r²SCAN gives Na2AgTcF8 (No. 65) an electron density of states mass of 6.3 m_e, an effective density of conduction states at 300 K of 4e+20 per cm³, a distance to the next conduction band of its spin of 1.81 eV, a hole mass of 35 m_e, a hole density of states mass of 18 m_e and an effective density of valence states at 300 K of 2e+21 per cm³. r²SCAN gives Ni9Cu2Ga (No. 123) a volume of 11 Å³/atom. HSE gives the Co interstitial in glassy O66.67Zr33.33 (remark: this method missed its lab check; a learned potential made the glass; often inside a band) a standard deviation over sites of the vertical level above valence band (charge +2 to +3) of 0.35 eV. r²SCAN gives Sc2PtSn (P21/m) a theoretical band gap of 0.0 eV.